DFT results

wurtzite ZnS (P63mc), In on Zn's site, in the growth that favours it most / r2SCAN with HSE06 band edges / formation energy for E$_{F}$ in the middle of the band gap 0.24 eV
Sc$_{11}$Nb$_{3}$O$_{24}$ (P1, No. 1), point defect F$_{O}$, site 1a at 0.31 0.76 0.12, in the growth that favours it most / r2SCAN with HSE06 band edges (remark: further charges may be stable) / formation energy for E$_{F}$ in the middle of the band gap -0.99 eV
post-perovskite magnesium metagermanate, point defect V$_{O}$, site 8f at 0 0.37 0.56, in the growth that favours it most / r2SCAN with HSE06 band edges (remark: further charges may be stable) / formation energy for E$_{F}$ in the middle of the band gap 0.79 eV
wurtz-stannite CCdTS, point defect V$_{S}$, site 4b at 0.26 0.15 0.36, in the growth that favours it most / r2SCAN with HSE06 band edges (remark: further charges may be stable) / formation energy for E$_{F}$ in the middle of the band gap 0.89 eV
MgHgSn2P4 (I-4), Al on Mg's site, in the growth that favours it most / r2SCAN+rVV10 with HSE06 band edges / formation energy for E$_{F}$ in the middle of the band gap -0.04 eV
Cu$_{2}$HfTe$_{2}$S (C2/m, No. 12), point defect V$_{Cu}$, site 4i at 0.29 0 0.58, in the growth that favours it most / r2SCAN with HSE06 band edges / formation energy for E$_{F}$ in the middle of the band gap 0.05 eV
LuBiO$_{3}$ (Pnma, No. 62), point defect F$_{O}$, site 8d at 0.18 0.56 0.67, in the growth that favours it most / r2SCAN with HSE06 band edges (remark: further charges may be stable) / formation energy for E$_{F}$ in the middle of the band gap 0.52 eV
pyrite-type GeN$_{2}$, point defect C$_{N}$, in equilibrium with the phases into which the crystal would decompose / r2SCAN with HSE06 band edges (remark: further charges may be stable) / formation energy for E$_{F}$ in the middle of the band gap 0.45 eV
sillimanite (Al2SiO5) (Pnma), Co on Al's site, site 4a at 0 0 0, in the growth that favours it most / r2SCAN with HSE06 band edges / formation energy for E$_{F}$ in the middle of the band gap 0.68 eV
Cu2GeS3 (Imm2), S vacancy, site 4d at 0 0.17 0.26, in the growth that favours it most / r2SCAN with HSE06 band edges (remark: further charges may be stable) / formation energy for E$_{F}$ in the middle of the band gap 1.10 eV
Sc$_{3}$Ga$_{5}$O$_{12}$ (Ia$\bar{3}$d, No. 230), point defect Zr$_{Sc}$, in the growth that favours it most / r2SCAN with HSE06 band edges (remark: further charges may be stable) / formation energy for E$_{F}$ in the middle of the band gap -0.63 eV
KNaS (Pnma), K on Na's site, in the growth that favours it most / r2SCAN with HSE06 band edges / formation energy for E$_{F}$ in the middle of the band gap 0.34 eV
ordered In$_{0.2}$Al$_{0.8}$Sb (Imm2, No. 44), point defect Mg$_{In}$, in the growth that favours it most / r2SCAN+rVV10 with HSE06 band edges / formation energy for E$_{F}$ in the middle of the band gap 0.03 eV
MgZnSe2 (Cm), Se vacancy, site 2a at 0.93 0 0.32, in the growth that favours it most / r2SCAN+rVV10 with HSE06 band edges / formation energy for E$_{F}$ in the middle of the band gap 2.22 eV
HgCd2Te3 (Cmc21), Te on Hg's site, in the growth that favours it most / r2SCAN+rVV10 with HSE06 band edges / formation energy for E$_{F}$ in the middle of the band gap 1.30 eV
CdInPSe (R3m, No. 160), point defect N$_{Se}$, in the growth that favours it most / r2SCAN+rVV10 with HSE06 band edges / formation energy for E$_{F}$ in the middle of the band gap 2.40 eV
Ir2GaBiS6 (P21/m, no. 11), interstitial S, at the defect's most favorable μ limit / r2SCAN with HSE06 band edges (remark: further charges may be stable) / formation energy for E$_{F}$ in the middle of the band gap 1.38 eV
powellite (calcium molybdate), point defect Cl$_{O}$, in the growth that favours it most / r2SCAN with HSE06 band edges (remark: further charges may be stable) / formation energy for E$_{F}$ in the middle of the band gap 1.24 eV
AgCu2AsS4 (I-42m), interstitial S, in the growth that favours it most / r2SCAN with HSE06 band edges / formation energy for E$_{F}$ in the middle of the band gap 1.76 eV
CuBO2 (I-42d, no. 122), Pr at the Cu position, at the defect's most favorable μ limit / r2SCAN with HSE06 band edges (remark: further charges may be stable) / formation energy for E$_{F}$ in the middle of the band gap 5.10 eV
half-Heusler LiAlGe, point defect Cr$_{Li}$, in the growth that favours it most / r2SCAN with HSE06 band edges (remark: further charges may be stable) / formation energy for E$_{F}$ in the middle of the band gap 0.94 eV
wollastonite (calcium metasilicate) (P$\bar{1}$, No. 2), point defect V$_{Ca}$, site 2i at 0.03 0.25 0.01, in the growth that favours it most / r2SCAN with HSE06 band edges / formation energy for E$_{F}$ in the middle of the band gap 1.42 eV
smithsonite (zinc carbonate) (R$\bar{3}$c, No. 167), point defect Li$_{i}$, in the growth that favours it most / r2SCAN with HSE06 band edges (remark: further charges may be stable) / formation energy for E$_{F}$ in the middle of the band gap 1.91 eV
IrSiS (P2$_{1}$/c, No. 14), point defect V$_{Ir}$, in the growth that favours it most / r2SCAN with HSE06 band edges / formation energy for E$_{F}$ in the middle of the band gap 3.48 eV
La$_{2}$SiO$_{4}$Se (Pbcm, No. 57), point defect Al$_{Si}$, in the growth that favours it most / r2SCAN with HSE06 band edges / formation energy for E$_{F}$ in the middle of the band gap -1.05 eV
ordered Hg$_{0.25}$Cd$_{0.75}$Te (P$\bar{4}$m2, No. 115), point defect Te$_{Cd}$, site 2f at 0.5 0.5 0.25, in the growth that favours it most / r2SCAN+rVV10 with HSE06 band edges (remark: further charges may be stable) / formation energy for E$_{F}$ in the middle of the band gap 1.17 eV
Cu3SbSe3 (Pnma), interstitial Sb, in the growth that favours it most / r2SCAN with HSE06 band edges (remark: further charges may be stable) / formation energy for E$_{F}$ in the middle of the band gap 2.11 eV
erbium pyrogermanate (Er$_{2}$Ge$_{2}$O$_{7}$), point defect Sm$_{Er}$, in the growth that favours it most / r2SCAN with HSE06 band edges / formation energy for E$_{F}$ in the middle of the band gap 0.12 eV
Zn$_{3}$BeSe$_{4}$ (I$\bar{4}$2m, No. 121), point defect Be$_{Zn}$, site 4d at 0 0.5 0.25, in the growth that favours it most / r2SCAN with HSE06 band edges / formation energy for E$_{F}$ in the middle of the band gap 0.09 eV
ordered Cd$_{0.5}$Zn$_{0.5}$Se (I$\bar{4}$2d, No. 122), point defect Ni$_{Zn}$, in the growth that favours it most / r2SCAN+rVV10 with HSE06 band edges / formation energy for E$_{F}$ in the middle of the band gap 0.51 eV
layered perovskite Ca$_{3}$Ti$_{2}$O$_{7}$, point defect F$_{O}$, site 8b at 0.2 0.19 0.52, in the growth that favours it most / r2SCAN with HSE06 band edges / formation energy for E$_{F}$ in the middle of the band gap -1.77 eV
C$_{6}$H$_{4}$N$_{4}$O$_{3}$Zn (P2$_{1}$/c, No. 14), point defect V$_{H}$, site 4e at 0.47 0.63 0.23, in equilibrium with the phases into which the crystal would decompose / r2SCAN+rVV10 with HSE06 band edges (remark: further charges may be stable) / formation energy for E$_{F}$ in the middle of the band gap 1.63 eV